We ran HSE06 on Ca3Pb2Ga2SiO12 (I4_1/acd, #142) and found that its magnetic moment is 0.00 μB/formula unit. When Cs2Ba2Cu3F12 (C2/m, #12) is calculated with PBE, the total magnetic moment per formula unit is 3.00 μB. We ran PBEsol on CaTe3 (Im-3m, #229) and found that its total magnetic moment per formula unit is 0.00 μB. When L12 trinickel silicide is calculated with r2SCAN+D3, the net magnetic moment is 0.00 μB per formula unit. We ran r2SCAN+rVV10 on Tl3BO3 (thallium(I) orthoborate) (P6_3/m, #176) and found that its magnetic moment per formula unit is 0.00 μB. When UCoGa5 (P4/mmm, #123) is calculated with r2SCAN, the magnetic moment per formula unit is 0.00 μB. We ran LDA on Rb2V2Br5Cl (Amm2, #38) (remark: not the ground state) and found that its magnetic moment is 6.0 μB/formula unit. When B2 cobalt monosilicide is calculated with PBEsol, the total spin moment is 0.44 μB per formula unit. When zinc-blende BeS (F-43m) is calculated with r2SCAN, the total magnetic moment is 0.00 μB/formula unit. When Zr6O11 (Pmm2, #25) is calculated with r2SCAN, the total spin moment is 0.00 μB per formula unit. We ran r2SCAN on Sc2PbS (R3m, #160) and found that its net moment is 0.00 μB per formula unit. When EuRhAsF (P4/nmm) is calculated with r2SCAN, the magnetic moment is 0.00 μB/formula unit. When CrSbF10 (P2_1/c, #14) is calculated with r2SCAN+U+rVV10, the magnetic moment is 1.00 μB per formula unit. We ran r2SCAN on AgMn(PO4)2 (C2/m, #12) and found that its total magnetic moment is 0.00 μB/formula unit. We ran r2SCAN+U on Rb4PbTiO6 (Amm2, #38) and found that its net magnetic moment is 0.00 μB per formula unit. When trigonal lithium hexafluorozirconate is calculated with r2SCAN0, the total magnetic moment is 0.00 μB per formula unit. We ran r2SCAN on Mn3Zn5 (Cmmm, #65) (remark: the magnetic order is undecided) and found that its net magnetic moment is 3.70 μB per formula unit. When La2Zn5Al (Amm2, #38) is calculated with r2SCAN+rVV10, the net magnetic moment is 0.00 μB/formula unit. We ran r2SCAN on Ba2EuUO6 (P2_1/c, #14) and found that its magnetic moment is 7.0 μB/formula unit. We ran r2SCAN+U+rVV10 on CeMnCl6 (C2/m, #12) and found that its magnetic moment is 5.00 μB/formula unit. When GdRhC6 (P-3m1) is calculated with r2SCAN (remark: the magnetic order is undecided), the net moment is 6.98 μB per formula unit. We ran HLE16 on AgNi2AlO4 (I-42m) (remark: another spin order may be lower) and found that its total magnetic moment is 4.0 μB per formula unit. When Sc7Ga(AsO4)8 (C2/m) is calculated with r2SCAN, the total spin moment is 0.00 μB/formula unit. We ran r2SCAN+rVV10 on KAgCa2Cl6 (Cmcm, #63) and found that its total spin moment is 0.00 μB/formula unit.